r²SCAN gives Cr3FeRh4 in I4/mmm an occupation n_3d per Cr atom of 4.9, an occupied Cr 3d band center relative to the Fermi level of -2.02 eV, an occupation n_3d per Fe atom of 6.5, an occupied Fe 3d band center relative to the Fermi level of -3.51 eV, an occupation n_4d per Rh atom of 8.3 and an occupied Rh 4d band center relative to the Fermi level of -2.84 eV.

r²SCAN+rVV10 predicts that Ru2Te3Se in Pm has an occupation n_4d per Ru atom of 7.3, an occupied Ru 4d band center relative to the Fermi level of -3.13 eV, an occupation n_5s per Te atom of 1.8, an occupied Te 5s band center relative to the Fermi level of -12.15 eV, an occupation n_5p per Te atom of 4.0 and an occupied Te 5p band center relative to the Fermi level of -3.96 eV.

r²SCAN predicts that CaRh3Zr2 in P4/mmm has an occupation n_4d per Zr atom of 2.9, an occupied Zr 4d band center relative to the Fermi level of -3.14 eV, an occupation n_4d per Rh atom of 8.4 and an occupied Rh 4d band center relative to the Fermi level of -2.87 eV.

r²SCAN gives Ni3Se2Te2V in Cmm2 an occupation n_5p per Te atom of 4.3, an occupied Te 5p band center relative to the Fermi level of -3.40 eV, an occupation n_4p per Se atom of 4.5 and an occupied Se 4p band center relative to the Fermi level of -4.04 eV.

r²SCAN+rVV10 predicts that AuClTe2 in Cmcm has an occupation n_3p per Cl atom of 5.6 and an occupied Cl 3p band center relative to the Fermi level of -2.85 eV.

r²SCAN gives Sc4RuPt2 in R-3m an occupation n_3d per Sc atom of 1.8, an occupied Sc 3d band center relative to the Fermi level of -2.24 eV, an occupation n_4d per Ru atom of 7.6, an occupied Ru 4d band center relative to the Fermi level of -1.88 eV, an occupation n_5d per Pt atom of 8.9 and an occupied Pt 5d band center relative to the Fermi level of -3.99 eV.

r²SCAN predicts that Al3Au3Ca in P2_1/m has an occupation n_5d per Au atom of 9.6, an occupied Au 5d band center relative to the Fermi level of -5.63 eV, an occupation n_3p per Al atom of 2.4 and an occupied Al 3p band center relative to the Fermi level of -4.15 eV.

r²SCAN predicts that Ca2Sn in Pnma has an occupation n_5s per Sn atom of 1.7, a centroid of the occupied Sn 5s PDOS (E_VBM = 0) of -6.94 eV, an occupation n_5p per Sn atom of 4.5 and a centroid of the occupied Sn 5p PDOS (E_VBM = 0) of -1.45 eV.